AgMgBa (Pnma); DFT (r2SCAN); EFG tensor eigenvalue Vzz for Ba 4.81 ×10²¹ V/m²; η of the EFG at Ba 0.55; Ba NQCC (absolute value) 27.4 MHz; max. NQR freq. (Ba) 14.4 MHz; EFG tensor eigenvalue Vzz for Mg -0.28 ×10²¹ V/m²; η of the EFG at Mg 0.44
CuPt2Pd (Imma); DFT (r2SCAN); EFG tensor eigenvalue Vzz for Pd 0.93 ×10²¹ V/m²; Pd NQCC (absolute value) 14.9 MHz; max. NQR freq. (Pd) 4.16 MHz; EFG tensor eigenvalue Vzz for Cu -1.19 ×10²¹ V/m²; η of the EFG at Cu 0.65
Rh2HfMg (P4/mmm); DFT (r2SCAN); EFG tensor eigenvalue Vzz for Mg -0.08 ×10²¹ V/m²; η of the EFG at Mg 0.00; Mg NQCC (absolute value) 0.394 MHz; max. NQR freq. (Mg) 0.118 MHz; EFG tensor eigenvalue Vzz for Hf -3.20 ×10²¹ V/m²; η of the EFG at Hf 0.00
Zn2Pt3Ti3 (Immm); DFT (r2SCAN); EFG tensor eigenvalue Vzz for Zn -2.12 ×10²¹ V/m²; η of the EFG at Zn 0.02; Zn NQCC (absolute value) 6.26 MHz; max. NQR freq. (Zn) 1.88 MHz
NiFeIrO6 (P-31c); r2SCAN+U; EFG tensor eigenvalue Vzz for Ni 0.53 ×10²¹ V/m²; η of the EFG at Ni 0.00; Ni NQCC (absolute value) 2.09 MHz; max. NQR freq. (Ni) 1.05 MHz; EFG tensor eigenvalue Vzz for Fe 0.83 ×10²¹ V/m²; η of the EFG at Fe 0.00
TcH3C2O2Cl2 (P-1); r2SCAN+rVV10; EFG tensor eigenvalue Vzz for Tc 22.1 ×10²¹ V/m²; η of the EFG at Tc 0.21; Tc NQCC (absolute value) 69.0 MHz; max. NQR freq. (Tc) 11.5 MHz
CuRhZr (Cmcm); DFT (r2SCAN); EFG tensor eigenvalue Vzz for Cu 4.82 ×10²¹ V/m²; η of the EFG at Cu 0.04; Cu NQCC (absolute value) 25.7 MHz; max. NQR freq. (Cu) 12.8 MHz
Y4NiIn3 (P4/mmm); DFT (r2SCAN); EFG tensor eigenvalue Vzz for Ni 0.32 ×10²¹ V/m²; η of the EFG at Ni 0.00; Ni NQCC (absolute value) 1.27 MHz; max. NQR freq. (Ni) 0.635 MHz
Cs2CuNbS4 (Fddd); r2SCAN+rVV10; EFG tensor eigenvalue Vzz for Cs -4.46 ×10²¹ V/m²; η of the EFG at Cs 0.97; Cs NQCC (absolute value) 0.370 MHz; max. NQR freq. (Cs) 0.071 MHz; EFG tensor eigenvalue Vzz for Cu -1.45 ×10²¹ V/m²; η of the EFG at Cu 0.18
ZnMo3Ti4 (Pmmm); DFT (r2SCAN); EFG tensor eigenvalue Vzz for Zn 3.09 ×10²¹ V/m²; η of the EFG at Zn 0.41; Zn NQCC (absolute value) 9.11 MHz; max. NQR freq. (Zn) 2.65 MHz
PtFeLiO4 (Imma); r2SCAN+U; EFG tensor eigenvalue Vzz for Li -0.067 ×10²¹ V/m²; η of the EFG at Li 0.31; Li NQCC (absolute value) 0.065 MHz; max. NQR freq. (Li) 0.033 MHz; EFG tensor eigenvalue Vzz for Fe 4.67 ×10²¹ V/m²; η of the EFG at Fe 0.43
Ga2MgBr2Cl6 (P-3); r2SCAN+rVV10; EFG tensor eigenvalue Vzz for Mg -0.077 ×10²¹ V/m²; η of the EFG at Mg 0.00; Mg NQCC (absolute value) 0.372 MHz; max. NQR freq. (Mg) 0.111 MHz; EFG tensor eigenvalue Vzz for Ga -5.78 ×10²¹ V/m²; η of the EFG at Ga 0.00